First-principles data

crystal  space group  functional  AFQMC cohesive energy [eV atom⁻¹]  correlation fraction of the cohesive energy (E_coh^corr/E_coh) [%]
monoclinic Ge2MoO7  C2, No. 5  AFQMC on cohesion (with the RPA's size correction)  5.10  51